First-principles data

formula; space group; system; functional; remark; result
EuRuGa; #129; -; r2SCAN meta-GGA; -; "interband ε2 (0.5 eV) 28; interband ε2 (0.75 eV) 22; interband ε2 (1 eV) 15; interband ε2 (1.25 eV) 16; interband ε2 (1.5 eV) 16; interband ε2 (2 eV) 16"
Na0.5Ag0.5SbO3/LaAlO3 on LaAlO3(001); -; -; a dielectric-dependent hybrid with spin–orbit coupling; -; "hole barrier from the first layer into the second 0.711 eV; calculated first layer's gap 1.745 eV; calculated second layer's gap 5.680 eV"
HfTi5Fe6; #65; -; r2SCAN meta-GGA; -; mean interband ε2 from 800 to 2500 nm 19
Co4HfNbSi4; #65; lattice fixed to that of Co4HfZrSi4; GGA-PBEsol; -; "electron-phonon coupling constant λ 0.236; electrons' mean free path at 300 K 7.766 nm"
CeCm4O10; #139; -; r2SCAN meta-GGA; -; "mean Bader charge (Ce) 2.40 e; mean Bader charge (Cm) 2.34 e; mean Bader charge (O) -1.18 e"
cubic perchlorate of potash; -; -; r2SCAN meta-GGA; -; "field gradient Vzz (K) 0.00 ×10²¹ V/m²; field gradient Vzz (Cl) 0.00 ×10²¹ V/m²; field gradient Vzz (O) 19.3 ×10²¹ V/m²; field gradient's asymmetry (O) 0.00; quadrupole coupling size (O) 12.0 MHz; highest NQR line (O) 3.59 MHz"
CdHgMg4S6; #156; -; r2SCAN meta-GGA; -; lowest optical phonon at the zone centre (negative if imaginary) 25.14 cm⁻¹
Sr2CuZn7; #115; -; r2SCAN meta-GGA; -; states at the Fermi level 0.48 per eV per atom
HfCrB2; #38; -; r2SCAN meta-GGA; -; "wavelength (dip in reflectance) 530 nm; reflectance (dip in reflectance) 47 %"
Ag2ZnSnS4; I-42m; interstitial H; HSE06 hybrid DFT; -; "transition level above valence band (+1/-1) 1.19 eV; transition level below conduction band (+1/-1) 0.15 eV"
Co2GaGe; #225; +4.5% biaxial strain parallel to (001); r2SCAN meta-GGA; -; lowest optical phonon at the zone centre (negative if imaginary) 137.3 cm⁻¹
C17H15FO3S; #2; -; r2SCAN+rVV10; -; "electron mass (at 6° from b) 7.7 m_e; electron mass (at 18° from the normal to the ab plane) 29 m_e"
lithium ozonide; #44; (010) slab, 12.4 Å slab; DFT-LDA; -; density of states within about 0.2 eV of the Fermi level 0.193 states/eV per atom
Ta8Ru3Cu; #123; -; r2SCAN+SOC; -; volume 16.4 Å³/atom
zirconium monotelluride; #187; +0.8% biaxial strain parallel to (10-10); DFT-LDA; -; lowest optical phonon at the zone centre (negative if imaginary) 204.7 cm⁻¹
orthorhombic lanthanum scandium oxide; -; p-type carriers; r2SCAN with spin–orbit coupling; -; "Seebeck coefficient at 600 K (doping 1e+18 per cm³) 802 μV/K; Seebeck coefficient at 600 K (doping 1e+19 per cm³) 604 μV/K; Seebeck coefficient at 600 K (doping 1e+20 per cm³) 407 μV/K; Seebeck coefficient at 600 K (doping 1e+21 per cm³) 217 μV/K"
Ti3Zn2Si; #123; -; r2SCAN meta-GGA; -; energy of formation -0.34 eV/atom
TiFe4Zn; #216; +0.8% biaxial strain parallel to (110); mBEEF; doubtful; "density of states within about 0.2 eV of the Fermi level 0.600 states/eV per atom; spin polarisation near the Fermi level -24.26 %; largest spin moment on one atom 2.021 μB"
Ag5B3; #140; -; r2SCAN, from the Fermi surface; -; mean plasma frequency 3.32 eV
Sc6Cu2In; #71; -; r2SCAN meta-GGA; -; "electrons per atom (filled shells, Sc 3d) 1.8; band centre from the Fermi level (filled shells, Sc 3d) -1.27 eV; electrons per atom (filled shells, Cu 3d) 9.6; band centre from the Fermi level (filled shells, Cu 3d) -3.66 eV; electrons per atom (filled shells, In 5s) 1.3; band centre from the Fermi level (filled shells, In 5s) -5.98 eV"
Heusler MnCo2Si; Fm-3m; +3% biaxial strain in the (110) plane; GGA-PBEsol; without LO-TO splitting; top optical phonon 341 cm-1
ordered Sn0.5Ge0.5Se0.5S0.5; #26; temperature: 900, bands: hse06, carriers: electrons, doping: 19; r2SCAN's bands fitted to HSE06's (with spin-orbit coupling); -; band gap of the bands used, in HSE06 with spin-orbit coupling 1.30 eV
Sc4Pd3Ag; #123; -; r2SCAN meta-GGA; -; calculated band gap 0.00 eV
alpha-trisilicon tetranitride; -; B_N defect, 2a (0, 0, 0.29); DD-RSH-CAM; -; "transition level above valence band (+2/+1) 0.61 eV; transition level below conduction band (+2/+1) 6.69 eV; transition level above valence band (+1/0) 1.19 eV; transition level below conduction band (+1/0) 6.11 eV; transition level above valence band (0/-1) 4.70 eV; transition level below conduction band (0/-1) 2.59 eV"
Nb2IrAl3; #194; -; HSE06 hybrid DFT; -; energy of formation -0.74 eV/atom
ordered Hf0.5Zr1.5S3; #12; -; r2SCAN meta-GGA; -; "elastic constant (C44) 61.1 GPa; elastic constant (C55) 63.5 GPa; elastic constant (C66) 53.7 GPa; elastic constant (C15) -26.0 GPa; elastic constant (C25) 21.6 GPa; elastic constant (C35) -4.4 GPa"
thallium metaperiodate; #88; free carriers (electrons); r2SCAN with spin–orbit coupling; -; "highest power factor over relaxation time (300 K) 14 ×10¹⁰ W/(m K² s); highest power factor over relaxation time (600 K) 31 ×10¹⁰ W/(m K² s); highest power factor over relaxation time (900 K) 40 ×10¹⁰ W/(m K² s)"
Re3Si4; #139; pressure: 4 GPa; PET-MAD-S 1.6 (machine-learned potential); -; lowest optical phonon at the zone centre (negative if imaginary) 83.28 cm⁻¹
PdGeSeS2; #12; (20-1) slab, terminated by Se over Pd; r2SCAN+rVV10; -; outer atoms move out from slab middle (Se) -0.02 Å
CoIn2TiO6; #146; ε_biax = +2.25% in the (0001) plane, all other strains zero; GGA-PBEsol; -; "largest spin moment on one atom 2.538 μB; energy relative to the unstrained cell 13.92 meV/atom; mean in-plane stress, positive in tension 8.755 GPa"
CaAg3Ga2; #65; +1% biaxial strain parallel to (001); r2SCAN meta-GGA; -; "lattice constant a 5.354 Å; lattice constant b 9.848 Å; lattice constant c 4.489 Å; density 7.059 g/cm³; mean distance to the nearest neighbour 2.792 Å; shortest distance from Ag to its first shell of neighbours 2.709 Å"
AgCuAl2S4; I-42m; electrons; HSE06 with spin–orbit coupling; -; "highest power factor over relaxation time (300 K) 2.1 ×10¹⁰ W/(m K² s); highest power factor over relaxation time (600 K) 5.6 ×10¹⁰ W/(m K² s); highest power factor over relaxation time (900 K) 11 ×10¹⁰ W/(m K² s)"